HfNbRu₂ in #123 | r²SCAN | unscreened plasma frequency 5.09 eV | rms electron group velocity at EF 4.40 ×10⁵ m/s | ρ0 × λ 9.54 ×10⁻¹⁶ Ω m² | plasma frequency along the direction where it is lowest 4.90 eV | maximum plasma frequency 5.46 eV | ρ0λ along the best axis 8.62 ×10⁻¹⁶ Ω m²
Zr₂PdAl₃ in #194 | r²SCAN | unscreened plasma frequency 3.38 eV | rms electron group velocity at EF 3.98 ×10⁵ m/s | ρ0 × λ 18.1 ×10⁻¹⁶ Ω m² | plasma frequency along the direction where it is lowest 2.90 eV | maximum plasma frequency 4.17 eV | ρ0λ along the best axis 12.0 ×10⁻¹⁶ Ω m²
NaAuP in #12 | r²SCAN | unscreened plasma frequency 1.49 eV | rms electron group velocity at EF 5.94 ×10⁵ m/s | ρ0 × λ 138 ×10⁻¹⁶ Ω m² | plasma frequency along the direction where it is lowest 0.70 eV | maximum plasma frequency 2.37 eV | ρ0λ along the best axis 58.9 ×10⁻¹⁶ Ω m²
Zr2InN in P63/mmc | r²SCAN | unscreened plasma frequency 3.65 eV | rms electron group velocity at EF 4.68 ×10⁵ m/s | ρ0 × λ 18.7 ×10⁻¹⁶ Ω m² | plasma frequency along the direction where it is lowest 3.36 eV | maximum plasma frequency 3.78 eV | ρ0λ along the best axis 18.2 ×10⁻¹⁶ Ω m²
Sc2P in Pnma | r²SCAN | unscreened plasma frequency 2.18 eV | rms electron group velocity at EF 2.28 ×10⁵ m/s | ρ0 × λ 24.3 ×10⁻¹⁶ Ω m² | plasma frequency along the direction where it is lowest 1.75 eV | maximum plasma frequency 2.84 eV | ρ0λ along the best axis 14.3 ×10⁻¹⁶ Ω m²
LaScGe in #139 | r²SCAN | unscreened plasma frequency 2.07 eV | rms electron group velocity at EF 2.91 ×10⁵ m/s | ρ0 × λ 35.0 ×10⁻¹⁶ Ω m² | plasma frequency along the direction where it is lowest 1.38 eV | maximum plasma frequency 2.34 eV | ρ0λ along the best axis 27.5 ×10⁻¹⁶ Ω m²
TaNbCrMn in #99 | r²SCAN | unscreened plasma frequency 5.48 eV | rms electron group velocity at EF 6.00 ×10⁵ m/s | ρ0 × λ 10.4 ×10⁻¹⁶ Ω m² | plasma frequency along the direction where it is lowest 5.21 eV | maximum plasma frequency 5.61 eV | ρ0λ along the best axis 9.92 ×10⁻¹⁶ Ω m²
La2Mg3Ni2In in Cm | r²SCAN | unscreened plasma frequency 2.58 eV | rms electron group velocity at EF 3.65 ×10⁵ m/s | ρ0 × λ 28.4 ×10⁻¹⁶ Ω m² | plasma frequency along the direction where it is lowest 1.79 eV | maximum plasma frequency 3.31 eV | ρ0λ along the best axis 18.3 ×10⁻¹⁶ Ω m²
Y₄AlSe₃ in #65 | r2SCAN+rVV10 | unscreened plasma frequency 3.57 eV | rms electron group velocity at EF 5.80 ×10⁵ m/s | ρ0 × λ 24.0 ×10⁻¹⁶ Ω m² | plasma frequency along the direction where it is lowest 3.28 eV | maximum plasma frequency 4.05 eV | ρ0λ along the best axis 20.7 ×10⁻¹⁶ Ω m²
Y2TiFeSi2 in P-4m2 | r²SCAN | unscreened plasma frequency 2.04 eV | rms electron group velocity at EF 2.27 ×10⁵ m/s | plasma frequency along the direction where it is lowest 0.95 eV | maximum plasma frequency 2.41 eV
Zr₄Os₂N in #227 | r²SCAN | unscreened plasma frequency 1.62 eV | rms electron group velocity at EF 2.36 ×10⁵ m/s | ρ0 × λ 48.8 ×10⁻¹⁶ Ω m²
NbVMo₂ in #51 | r²SCAN | unscreened plasma frequency 7.15 eV | rms electron group velocity at EF 7.04 ×10⁵ m/s | ρ0 × λ 7.32 ×10⁻¹⁶ Ω m² | plasma frequency along the direction where it is lowest 5.95 eV | maximum plasma frequency 7.93 eV | ρ0λ along the best axis 6.05 ×10⁻¹⁶ Ω m²
Cu₃Nb(PO₄)₄ in #6 | r²SCAN | unscreened plasma frequency 0.76 eV | rms electron group velocity at EF 1.87 ×10⁵ m/s | ρ0 × λ 171 ×10⁻¹⁶ Ω m² | plasma frequency along the direction where it is lowest 0.01 eV | maximum plasma frequency 1.08 eV | ρ0λ along the best axis 82.1 ×10⁻¹⁶ Ω m²
YZn3Si in I4mm | r²SCAN | unscreened plasma frequency 4.22 eV | rms electron group velocity at EF 8.12 ×10⁵ m/s | ρ0 × λ 23.3 ×10⁻¹⁶ Ω m² | plasma frequency along the direction where it is lowest 2.94 eV | maximum plasma frequency 4.73 eV | ρ0λ along the best axis 19.1 ×10⁻¹⁶ Ω m²
BaSrPt2 in Amm2 | r²SCAN | unscreened plasma frequency 1.21 eV | rms electron group velocity at EF 3.90 ×10⁵ m/s | ρ0 × λ 149 ×10⁻¹⁶ Ω m² | plasma frequency along the direction where it is lowest 0.74 eV | maximum plasma frequency 1.70 eV | ρ0λ along the best axis 78.1 ×10⁻¹⁶ Ω m²
Hf₄TaC₅ in #166 | r²SCAN | unscreened plasma frequency 4.55 eV | rms electron group velocity at EF 7.33 ×10⁵ m/s | ρ0 × λ 17.6 ×10⁻¹⁶ Ω m² | plasma frequency along the direction where it is lowest 4.21 eV | maximum plasma frequency 4.71 eV | ρ0λ along the best axis 16.3 ×10⁻¹⁶ Ω m²
Y4Rh3Zn in P4/mmm | r²SCAN | unscreened plasma frequency 4.93 eV | rms electron group velocity at EF 5.75 ×10⁵ m/s | ρ0 × λ 12.5 ×10⁻¹⁶ Ω m² | plasma frequency along the direction where it is lowest 4.89 eV | maximum plasma frequency 4.95 eV | ρ0λ along the best axis 12.3 ×10⁻¹⁶ Ω m²
MgNb5O8 in P4/m | r²SCAN | unscreened plasma frequency 2.41 eV | rms electron group velocity at EF 4.57 ×10⁵ m/s | ρ0 × λ 40.4 ×10⁻¹⁶ Ω m² | plasma frequency along the direction where it is lowest 2.25 eV | maximum plasma frequency 2.71 eV | ρ0λ along the best axis 37.2 ×10⁻¹⁶ Ω m²
Ba₈RhAg₆ in #148 | r²SCAN | unscreened plasma frequency 1.84 eV | rms electron group velocity at EF 2.80 ×10⁵ m/s | ρ0 × λ 43.0 ×10⁻¹⁶ Ω m² | plasma frequency along the direction where it is lowest 1.77 eV | maximum plasma frequency 1.97 eV | ρ0λ along the best axis 38.4 ×10⁻¹⁶ Ω m²
Sc3Pt2Au in P4/mmm | r²SCAN | unscreened plasma frequency 6.24 eV | rms electron group velocity at EF 6.92 ×10⁵ m/s | ρ0 × λ 9.04 ×10⁻¹⁶ Ω m² | plasma frequency along the direction where it is lowest 5.24 eV | maximum plasma frequency 6.69 eV | ρ0λ along the best axis 8.16 ×10⁻¹⁶ Ω m²
Mg₅Ag₆Ga in #71 | r²SCAN | unscreened plasma frequency 7.08 eV | rms electron group velocity at EF 11.8 ×10⁵ m/s | ρ0 × λ 12.0 ×10⁻¹⁶ Ω m² | plasma frequency along the direction where it is lowest 6.80 eV | maximum plasma frequency 7.30 eV | ρ0λ along the best axis 11.2 ×10⁻¹⁶ Ω m²
SnS in Amm2 | r2SCAN+rVV10 | unscreened plasma frequency 1.20 eV | rms electron group velocity at EF 5.84 ×10⁵ m/s | ρ0 × λ 204 ×10⁻¹⁶ Ω m² | plasma frequency along the direction where it is lowest 1.16 eV | maximum plasma frequency 1.28 eV | ρ0λ along the best axis 199 ×10⁻¹⁶ Ω m²
MnPd₄Cu₂Te in #166 | r²SCAN | unscreened plasma frequency 3.80 eV | rms electron group velocity at EF 5.04 ×10⁵ m/s | ρ0 × λ 18.2 ×10⁻¹⁶ Ω m² | plasma frequency along the direction where it is lowest 1.77 eV | maximum plasma frequency 4.48 eV | ρ0λ along the best axis 13.3 ×10⁻¹⁶ Ω m²
GaZr₄Se₈ in #166 | r2SCAN+rVV10 | unscreened plasma frequency 2.11 eV | rms electron group velocity at EF 3.55 ×10⁵ m/s | ρ0 × λ 41.5 ×10⁻¹⁶ Ω m² | plasma frequency along the direction where it is lowest 0.84 eV | maximum plasma frequency 2.51 eV | ρ0λ along the best axis 29.6 ×10⁻¹⁶ Ω m²